Calculated properties

| Compound | Space group | System | Method | net magnetization [μB/atom] |
|---|---|---|---|---|
| Hf2Zr2VSe10 | C2/m, monoclinic | two-dimensional crystal, number of layers: 2 | r2SCAN+D3(BJ) | 0.07 |
| Ba3Gd2MoO9 | C2/c, monoclinic | - | r2SCAN | 0.00 |